Simulation summary

Q: What does PET-MAD-S 1.6 (machine-learned potential) give for TiHg [P4/nmm]?
A: The lowest optical phonon frequency at Γ (imaginary shown as negative) is 49.87 cm-1.

Task: estimate the r2SCAN result for VFe₃Rh₄ [Pmma].
Answer: magnetic moment 1.42 μB/atom

Task: estimate the r2SCAN+rVV10 shifted to the HSE06 gap result for GeH3Cl [Cmc21].
Answer: refractive index along the a axis at 589 nm 1.68, index of refraction along b at a wavelength of 589 nm 1.74 and nc(589 nm) 1.76

Task: estimate the r2SCAN+rVV10 result for Ag₂Hg₂GeO₅ [C2] (spin polarisation off).
Answer: crystal density 8.53 g/cm^3 and crystal binding energy relative to isolated atoms 3.39 eV atom⁻¹

Task: estimate the r2SCAN+U+rVV10 result for Co(SO₄)₂ [C2/m].
Answer: bulk modulus K 23 GPa

Q: What does r2SCAN give for Pb3ZnSTe3 [R3m]?
A: The ΔEf is -0.40 eV atom⁻¹.

Q: What does r2SCAN+rVV10 give for triniobium octachloride [R3̄m]?
A: The energy above hull (E_hull) is 0.0 meV per atom, the crystal binding energy relative to isolated atoms is 4.46 eV atom⁻¹ and the crystal density is 3.87 g/cm^3.
In experiments on Nb3Cl8 (hexagonal, P-3m1), the density is 3.87 g/cm³ (X-ray density).

Task: estimate the r2SCAN with HSE06 band edges result for YGe on GaN(10-10) (remark: this method failed its lab check).
Answer: n-type Schottky barrier height 1.06 eV and p-type Schottky barrier height 2.09 eV

Q: What does r2SCAN+rVV10 give for As₂SeS₂ [P2₁/c]?
A: The shear modulus is 15.4 GPa, the Young modulus is 36.7 GPa, the lateral contraction ratio ν is 0.19, the crystal density is 4.04 g/cm^3, the bulk modulus is 16.1 GPa and the elastic anisotropy (universal index) is 2.2.

Q: What does HSE06 give for CsRbAu₂Se₂ [Amm2]?
A: The computed direct band gap is 2.91 eV, the computed band gap in the presence of spin-orbit coupling is 2.47 eV and the computed lowest direct bandgap including spin-orbit interaction is 2.80 eV.

Q: What does r2SCAN give for KCu2VS4 [Ama2]?
A: The bulk modulus K is 26 GPa.

Q: What does r2SCAN give for FeNiCu [P4/nmm]?
A: The plasma frequency is 4.83 eV, the Fermi velocity vF (rms) is 3.58 ×10⁵ m/s, the ρ0λ product is 8.31 ×10⁻¹⁶ Ω m², the ħω_p,min is 3.10 eV, the highest plasma frequency ωp in any direction is 5.49 eV and the ρλ product along the best axis is 6.25 ×10⁻¹⁶ Ω m².

Q: What does r2SCAN give for LaCu₄Ga [Cmmm]?
A: The La 5d orbital occupancy per atom is 2.5, the occupied La 5d band center relative to the Fermi level is -2.46 eV, the La 4f orbital occupancy per atom is 0.2, the occupied La 4f band center relative to the Fermi level is -2.27 eV, the Cu 3d orbital occupancy per atom is 9.7 and the occupied Cu 3d band center relative to the Fermi level is -3.12 eV.

Q: What does MACE-MPA-0 (machine-learned potential) give for In₂SnS₄ [Cmcm]?
A: The Hill shear modulus is 23.92 GPa, the modulus of elasticity (Hill average) is 63.12 GPa, the VRH Poisson's ratio is 0.319, the polycrystalline P-wave velocity is 4.259 km s⁻¹, the vt (polycrystal) is 2.194 km s⁻¹ and the θD from elastic constants is 258.1 K.

Task: estimate the r2SCAN result for LaZnGa2Al [I-4m2].
Answer: ΔEf -0.58 eV atom⁻¹

Q: What does r2SCAN give for MgPd4Ag [C2/m]?
A: The ΔEf is -0.26 eV atom⁻¹.

Task: estimate the r2SCAN+rVV10 with HSE06 band edges result for a cubic Sc₄C₃ (110)/cubic GaAs (110) heterostructure.
Answer: VBO (Sc₄C₃ relative to GaAs) 1.26 eV and CBO (Sc₄C₃ relative to GaAs) 0.919 eV

Task: estimate the r2SCAN result for Cu₄Ge [I4/m].
Answer: phonon energy at 50% accumulation of the 77 K electrical resistivity 14 meV

Task: estimate the r2SCAN with HSE06 band edges result for Ca incorporated on the Er sublattice (Ca_Er) in xenotime erbium phosphate (at the chemical potential limit most favorable to the defect) (remark: further charges may be stable).
Answer: energy of formation for net charge 0 with the electron chemical potential at the VBM 1.67 eV and energy of formation for net charge -1 with the electron chemical potential at the VBM 2.87 eV

Q: What does HSE06+D3 give for As₂OS₂ [P4/nmm]?
A: The computed bandgap energy is 0.00 eV.

Q: What does DD-RSH-CAM give for interstitial Ge in GeS2 [I-42d]?
A: The transition level ε(2+/4+) measured from the VBM is 0.15 eV, the transition level ε(2+/4+) measured down from the CBM is 4.27 eV, the transition level ε(0/2+) measured from the VBM is 2.22 eV, the transition level ε(0/2+) measured down from the CBM is 2.20 eV, the transition level ε(2-/0) measured from the VBM is 3.17 eV and the transition level ε(2-/0) measured down from the CBM is 1.25 eV.

Q: What does r2SCAN give for Sc₃ZnIn [Cmcm]?
A: The number of interstitial electrons per formula unit is 0.23.

Q: What does r2SCAN+U give for CrOF [P2₁/c]?
A: The hole effective mass along the b axis is 5.6 m_e and the effective hole mass along the crystallographic c axis is 7.5 m_e.

Task: estimate the LDA result for La2AsSe [C2/c] (remark: doubtful: it includes the strain energy of another functional's geometry).
Answer: energy relative to the Pmmn ordering -4.009 meV per atom

Task: estimate the r2SCAN+rVV10 result for C₂₂H₂₈N₂O₆ [P1̄].
Answer: ΔEf -0.27 eV atom⁻¹

Task: estimate the r2SCAN result for CrRuAs2 [Pmn21].
Answer: plasma frequency 2.85 eV, Fermi velocity vF (rms) 3.63 ×10⁵ m/s, ρ0λ product 23.2 ×10⁻¹⁶ Ω m², ħω_p,min 2.33 eV, highest plasma frequency ωp in any direction 3.43 eV and ρλ product along the best axis 16.0 ×10⁻¹⁶ Ω m²

Task: estimate the HSE06 result for C incorporated on the Sb sublattice (C_Sb) in In₃AlSb₄ [I4̄2m].
Answer: transition level ε(-/0) measured from the VBM 0.02 eV and transition level ε(-/0) measured down from the CBM 0.81 eV

Q: What does PBEsol give for ScInPbBr₆ [P312]?
A: The stiffness matrix element C13 is 11.82 GPa, the stiffness matrix element C33 is 15.14 GPa, the stiffness matrix element C44 is 6.78 GPa, the VRH Poisson's ratio is 0.364, the polycrystalline P-wave velocity is 2.269 km s⁻¹ and the vt (polycrystal) is 1.049 km s⁻¹.

Q: What does HSE06 give for C incorporated on the O site (C_O) in Hf₁₆.₆₇Si₁₆.₆₇O₆₆.₆₇ glass (remark: this method missed its lab check; a learned potential made the glass)?
A: The spread (1σ) across sites of the vertical defect level above Ev for charge +2 to +1 is 0.30 eV, the spread (1σ) across sites of the vertical defect level above Ev for charge +1 to +2 is 0.50 eV, the spread (1σ) across sites of the vertical defect level above Ev for charge +1 to 0 is 0.42 eV, the spread (1σ) across sites of the vertical defect level above Ev for charge 0 to +1 is 0.54 eV, the spread (1σ) across sites of the vertical defect level above Ev for charge -1 to 0 is 0.49 eV and the spread (1σ) across sites of the vertical defect level above Ev for charge -1 to -2 is 0.49 eV.

Q: What does HSEsol give for PbTi(BO₃)₂ [R3̄]?
A: The computed bandgap energy is 4.03 eV.

Q: What does r2SCAN+rVV10 give for the (10-1) surface of Cs3AlTe3 [P21/c] (ending in Te over Cs, Cs, Cs and Al)?
A: The out-of-plane displacement of outer tellurium atoms (positive away from the slab centre) is -0.02 Å.

Q: What does GW (G0W0 from r2SCAN) give for beta-dicalcium silicate [P2₁/c]?
A: The computed direct band gap is 7.85 eV, the QP weight at the VBM is 0.79 and the QP weight at the CBM is 0.86.